| Formula | Functional | Interfacial energy σ [J/m2] |
|---|---|---|
| niobium diboride/indium arsenide (001) stack | DFT-r2SCAN | 1.51 |